DFT results

We ran DFT-HSE06 on Ca4Cs4AsPSb2 (Aem2) and found that its calculated band gap is 2.22 eV.